Compound  Symmetry  System  Functional  Sommerfeld coefficient γ [mJ/(mol K²)]
tetragonal TiRhCu₂  I4/mmm  (100)-oriented surface, 7.1 Å film  PBEsol+DMFT  8.032
Hf3TaMn4  P4/mmm  -  PBEsol+DMFT  23.120
cubic MgTi₄O₈  F4̄3m  (001)-oriented surface, 12.6 Å film  PBEsol+DMFT  21.05
orthorhombic V₂Mn₃Al  Cmmm  +0.8% uniaxial strain along [100]  PBEsol+DMFT  48.294
FeGe2  I4/mcm  +1.5% shear strain between [110] and [001]  PBEsol+DMFT  25.032
tetragonal VRu₂Ni  P4/mmm  -  PBEsol+DMFT  11.308
Rh6NiPt  Cmmm  -  PBEsol+DMFT  43.648
monoclinic Ir₃Co₄Ag  Cm  -  PBEsol+DMFT  90.40